With DFT-PBEsol, we obtain for a (010)-oriented surface of orthorhombic CaNiAl (Pbcm, No. 57) (3.7 Å thick film) a surface energy of 1.38 J/m². With r2SCAN+rVV10, we obtain for a (001)-oriented surface of tetragonal Cu2MgSiTe4 (I-42m, No. 121) (terminated by half a plane of Cu, with 2 Te beneath) a surface energy of 0.45 J/m². With r2SCAN+rVV10, we obtain for a (110)-oriented surface of monoclinic Tl4SnS4 (P2/m, No. 10) a surface energy of 0.36 J/m². With r2SCAN+rVV10, we obtain for a (110)-oriented surface of tetragonal Zn2AuAlTe4 (I-42m, No. 121) a surface energy of 0.41 J/m². Calculations on the (001) surface of GaSbS3 (Pnma) (ending in S over Sb) with r2SCAN+rVV10 yield a surface energy of 0.18 J/m². Calculations on the (100) surface of MgInBr3 (Pnma) (ending in In over Br, Br, Mg, In, Br, Br and Mg) with r2SCAN+rVV10 yield a surface energy of 0.28 J/m². With DFT-r2SCAN, we obtain for a (20-1)-oriented surface of monoclinic Nb2VC2 (C2/m, No. 12) a surface energy of 2.07 J/m². Calculations on a (001)-oriented surface of tetragonal Ir6BeZnGa4 (P4mm, No. 99) with DFT-PBEsol yield a surface energy of 1.98 J/m². Calculations on the (001) surface of Ba2LaCo2TaO8 (P4/mmm) (ending in half a plane of La over 2 O) with DFT-r2SCAN (remark: The ionisation energy lies outside the usual range, so it may be wrong) yield a surface energy of 1.47 J/m². With r2SCAN+rVV10, we obtain for the (001) surface of C5H4N2O5Pb (P21/c) (ending in H (out of PbH2O) over H (out of PbH2O), O (out of CO2N), H (out of CHON), CON (out of CHON), C3O, CON (out of CO2N), H, PbHO (out of PbH2O), PbHO (out of PbH2O) and H) a surface energy of 0.38 J/m². With DFT-r2SCAN, we obtain for a (110)-oriented surface of tetragonal Mn2Ir3Al2 (I4/mmm, No. 139) a surface energy of 2.23 J/m². With DFT-PBEsol, we obtain for the (001) surface of Ca2RhF8 (C2/m) (12.7 Å film) a surface energy of 0.42 J/m². Calculations on a (0001)-oriented surface of hexagonal TiNb4S8 (P6_3/mmc, No. 194) with DFT-r2SCAN yield a surface energy of 0.80 J/m². Calculations on the (10-16) surface of BaTh3As4 (P63/mmc) with r2SCAN+rVV10 yield a surface energy of 1.25 J/m². With DFT-r2SCAN, we obtain for the (13-41) surface of WSi15N32 (R-3) a surface energy of 2.66 J/m². With DFT-r2SCAN, we obtain for a (010)-oriented surface of orthorhombic Fe4CoB3 (Cmcm, No. 63) a surface energy of 2.52 J/m².